Computed values

tetragonal Al4AuAg3Sr2 in No. 115 by r2SCAN → optical absorption per unit volume of a small spherical particle in water between 400 and 700 nm 29 μm²/μm³, optical absorption per unit volume of a small spherical particle in water between 700 and 1350 nm 4.3 μm²/μm³
PdPt4B in C2/c by r2SCAN → optical absorption per unit volume of a small spherical particle in water between 400 and 700 nm 18 μm²/μm³, optical absorption per unit volume of a small spherical particle in water between 700 and 1350 nm 3.5 μm²/μm³
orthorhombic Ga3Pd2Ba3 in No. 63 by r2SCAN → optical absorption per unit volume of a small spherical particle in water between 400 and 700 nm 27 μm²/μm³, optical absorption per unit volume of a small spherical particle in water between 700 and 1350 nm 6.6 μm²/μm³
BaAu2SnSi in P4/nmm by r2SCAN → optical absorption per unit volume of a small spherical particle in water between 400 and 700 nm 19 μm²/μm³, optical absorption per unit volume of a small spherical particle in water between 700 and 1350 nm 8.0 μm²/μm³
tetragonal CrCo3N4 in No. 121 by r2SCAN → optical absorption per unit volume of a small spherical particle in water between 400 and 700 nm 17 μm²/μm³, optical absorption per unit volume of a small spherical particle in water between 700 and 1350 nm 4.9 μm²/μm³
cubic HfCu3Te4 in No. 215 by r2SCAN+rVV10 → optical absorption per unit volume of a small spherical particle in water between 400 and 700 nm 4.1 μm²/μm³, optical absorption per unit volume of a small spherical particle in water between 700 and 1350 nm 7.0 μm²/μm³
monoclinic GaRh2Y2 in No. 15 by r2SCAN → optical absorption per unit volume of a small spherical particle in water between 400 and 700 nm 16 μm²/μm³, optical absorption per unit volume of a small spherical particle in water between 700 and 1350 nm 5.1 μm²/μm³
Y2Ru2Sn in C2/c by r2SCAN → optical absorption per unit volume of a small spherical particle in water between 400 and 700 nm 13 μm²/μm³, optical absorption per unit volume of a small spherical particle in water between 700 and 1350 nm 4.0 μm²/μm³
Sr2Zn4In3Ge in P-4m2 by r2SCAN → optical absorption per unit volume of a small spherical particle in water between 400 and 700 nm 16 μm²/μm³, optical absorption per unit volume of a small spherical particle in water between 700 and 1350 nm 6.6 μm²/μm³
Sc2Cu3 in Cmce by r2SCAN → optical absorption per unit volume of a small spherical particle in water between 400 and 700 nm 23 μm²/μm³, optical absorption per unit volume of a small spherical particle in water between 700 and 1350 nm 4.9 μm²/μm³
rhombohedral Ga2Cu2Y2La in No. 166 by r2SCAN → optical absorption per unit volume of a small spherical particle in water between 400 and 700 nm 18 μm²/μm³, optical absorption per unit volume of a small spherical particle in water between 700 and 1350 nm 5.1 μm²/μm³
orthorhombic Sn2Al3Y3 in No. 63 by r2SCAN → optical absorption per unit volume of a small spherical particle in water between 400 and 700 nm 13 μm²/μm³, optical absorption per unit volume of a small spherical particle in water between 700 and 1350 nm 5.6 μm²/μm³
HfZr6Al in P4/mmm by r2SCAN → optical absorption per unit volume of a small spherical particle in water between 400 and 700 nm 15 μm²/μm³, optical absorption per unit volume of a small spherical particle in water between 700 and 1350 nm 4.1 μm²/μm³
rhombohedral Al2AgCa in No. 166 by r2SCAN → optical absorption per unit volume of a small spherical particle in water between 400 and 700 nm 19 μm²/μm³, optical absorption per unit volume of a small spherical particle in water between 700 and 1350 nm 4.6 μm²/μm³
Sc8CAs3Te4 in R-3m by r2SCAN → optical absorption per unit volume of a small spherical particle in water between 400 and 700 nm 10 μm²/μm³, optical absorption per unit volume of a small spherical particle in water between 700 and 1350 nm 6.1 μm²/μm³
rhombohedral ordered NbSe0.5S1.5 in No. 166 by r2SCAN+rVV10 → optical absorption per unit volume of a small spherical particle in water between 400 and 700 nm 21 μm²/μm³, optical absorption per unit volume of a small spherical particle in water between 700 and 1350 nm 7.5 μm²/μm³
orthorhombic ZnPtMg3 in No. 59 by r2SCAN → optical absorption per unit volume of a small spherical particle in water between 400 and 700 nm 20 μm²/μm³, optical absorption per unit volume of a small spherical particle in water between 700 and 1350 nm 3.2 μm²/μm³
tetragonal Ag3La2Ba in No. 123 by r2SCAN → optical absorption per unit volume of a small spherical particle in water between 400 and 700 nm 27 μm²/μm³, optical absorption per unit volume of a small spherical particle in water between 700 and 1350 nm 10 μm²/μm³
orthorhombic CuYLaSi3 in No. 69 by r2SCAN → optical absorption per unit volume of a small spherical particle in water between 400 and 700 nm 14 μm²/μm³, optical absorption per unit volume of a small spherical particle in water between 700 and 1350 nm 5.0 μm²/μm³